Calculated properties

Within GGA-PBEsol, AlGa2InSe6 (R3) is found to have a volume of the conventional unit cell (hexagonal axes) of 661.5 Å³ and a number of formula units Z of 3.
Within r²SCAN, SnGe3C (Imm2) is found to have a unit cell volume (Z = 4) of 374.4 Å³.
CSbTa6 (R-3) was studied in GGA-PBEsol, where its unit cell volume (hexagonal axes) equals 399.8 Å³, its number of atoms in the cell equals 24 and its volume per atom equals 16.66 Å³.
Within WC, As4Cd2GeSi (I-4) is found to have a cell volume of 396.9 Å³ and a number of atoms in the cell of 16.
BGaPSb (P3m1) was studied in DFT-LDA, where its unit cell volume (Z = 1) equals 74.32 Å³.
LiO2Tb (Pnma) was studied in HSE, where its volume of the unit cell equals 200.8 Å³, its number of formula units Z equals 4 and its volume per atom equals 12.55 Å³.
LiAlGe2P4 (I-4) was studied in HSE, where its unit-cell volume equals 321.8 Å³ and its number of formula units Z equals 2.
TiAgZnGa (P4mm) was studied in GAM, where its unit-cell volume (4 atoms) equals 65.74 Å³.
Within mBEEF, NiTaTi2 (P4/mmm) is found to have a unit cell volume (Z = 1) of 60.91 Å³.
CdMg2O5Zn2 (R3m) was studied in r²SCAN, where its volume of the unit cell (hexagonal axes, 30 atoms) equals 379.6 Å³.
MnMoS3 (P2_1/m) was studied in MACE-MPA-0 (machine-learned potential) (remark: not the ground state), where its unit cell volume (Z = 2) equals 176.1 Å³.
Within r²SCAN, Ag9Cu (P4/mmm) is found to have a conventional cell volume of 167.2 Å³ and a number of formula units Z of 1.
Within r²SCAN+rVV10, C16H17ClO6 (C2) is found to have a unit-cell volume (160 atoms) of 1490 Å³ and a volume per atom of 9.310 Å³.
Within PBE+U, ScNiF5 (Cmcm) is found to have a cell volume V of 396.2 Å³, a number of atoms in the cell of 28 and a volume per atom of 14.15 Å³.
Within GGA-PBEsol, IrScSi (P-62m) is found to have a volume of the conventional unit cell of 138.5 Å³ and a number of formula units Z of 3.
Within DFT-LDA, A15 AuTa3 is found to have a cell volume of 136.4 Å³ and a number of formula units Z of 2.